Simulation summary

compound; symmetry; theory; result
hexagonal Al9Fe2La; P6/mmm; DFT (r2SCAN); "unit cell volume 207.7 Å³; number of formula units Z 1"
hexagonal germanium(IV) oxide (GeO2); P6_422; DFT (r2SCAN); unit cell volume (Z = 3) 147.0 Å³
monoclinic ordered Rb0.25K0.5Na0.25I; P2/m; DFT-PBEsol; "unit cell volume 335.6 Å³; number of atoms in the cell 8"
hexagonal Sn3Th5O; P6_3/mcm; DFT (r2SCAN); unit cell volume (Z = 2) 482.8 Å³
tetragonal lead diselenide (PbSe2); I4/mcm; DFT (r2SCAN); unit cell volume (12 atoms) 327.4 Å³
tetragonal IrOsThP2; P4/nmm; DFT (r2SCAN); "unit cell volume 167.4 Å³; number of atoms in the cell 10"
monoclinic Cr3NiO6; Pc; r2SCAN+U; unit cell volume (Z = 2) 192.0 Å³
cubic Ni3Sb4O6F6; I-43m; DFT (r2SCAN); unit cell volume (38 atoms) 529.0 Å³
trigonal ordered Cs0.5Rb1.5WS4; P-3m1; r2SCAN+rVV10; "unit cell volume (14 atoms) 501.5 Å³; volume per atom 35.82 Å³"
tetragonal YLaSbO4I; I4/mmm; DFT (r2SCAN); "unit cell volume 590.7 Å³; number of atoms in the cell 32"
TlBaBiTeO6; F-43m; DFT (r2SCAN); "unit cell volume 617.2 Å³; number of atoms in the cell 40"
trigonal Zn6SSe2Te3; P3m1; DFT (r2SCAN); unit cell volume (12 atoms) 300.4 Å³